Within r²SCAN+rVV10, a-Al0.64Ge0.36O1.68 (remark: a learned potential made the glass) is found to have a density of 3.816 g/cm^3, an elastic modulus of 130.962 GPa, an average cation coordination number of 4.644, an average nearest-neighbor bond length of 1.812 Å and a formation energy relative to the pure elements of -2.614 eV per atom.